DFT results

## orthorhombic SnGe2Si5 (Amm2, No. 38)
GGA-PBEsol results
cell volume: 356.5 Å³
number of formula units Z: 2

## RuNbO4 (Cmmm)
PW91 results
cell volume: 137.7 Å³
number of atoms in the cell: 12
volume per atom: 11.47 Å³

## Cu14In6Ga7IrO28 (P-3)
r2SCANh results
cell volume: 675.4 Å³
number of atoms in the cell: 56

## cubic ReRbF6 (Fm-3m, No. 225)
GGA-PBEsol results
cell volume (Z = 4): 815.5 Å³

## La4Ga2Al (R-3m)
r2SCAN+D3(BJ) results
cell volume (hexagonal axes): 607.8 Å³
number of atoms in the cell: 21

## orthorhombic OsN2 (Pnnm, No. 58)
SCAN+rVV10 results
cell volume: 53.98 Å³
number of atoms in the cell: 6

## tetragonal IrTiSr2O6 (P4/mmm, No. 123)
r²SCAN results
cell volume (10 atoms): 122.0 Å³
volume per atom: 12.20 Å³

## trigonal Zn2CdPbSe4 (P3m1, No. 156)
MACE-MPA-0 (machine-learned potential) results
cell volume (8 atoms): 230.2 Å³

## FeIr6Pt (P4/mmm)
GGA-PBE results
cell volume: 114.8 Å³
number of formula units Z: 1

## monoclinic NaICl6 (C2/c, No. 15)
r2SCAN+rVV10 results
cell volume: 871.7 Å³
number of formula units Z: 4

## monoclinic Ag2Ba6P (P21/c, No. 14)
r²SCAN results
cell volume: 860.0 Å³
number of atoms in the cell: 18
volume per atom: 47.78 Å³

## hexagonal InGaO3 (P63/mmc)
GGA-PBEsol results
cell volume: 115.5 Å³
number of formula units Z: 2
volume per atom: 11.55 Å³